DFT results

formula & space group & system & method & remark & result \\
\hline
KSr2LaTe4 & P2/m & - & r2SCAN+rVV10 & - & occupied Te 5s band centre relative to the VBM -9.82 eV; 5p orbital population per Te atom (occupied states) 5.1; occupied Te 5p band centre relative to the VBM -1.40 eV \\
PtMoS$_4$ & C2/m & - & LDA & - & DOS within ~0.2 eV of E$_F$ 0.520 states/eV per atom \\
TiAl$_2$ & Cmmm & T = 600 K & r²SCAN & - & frequency at 50% cumulative lattice thermal conductivity 176 1/cm; frequency at 90% cumulative lattice thermal conductivity 274 1/cm \\
MnGa$_{12}$ & Im$\bar{3}$ & Cu-on-Mn substitution (Cu$_{Mn}$), 1 of 4 replaced & PBEsol & doubtful & substitutional energy 0.49 eV \\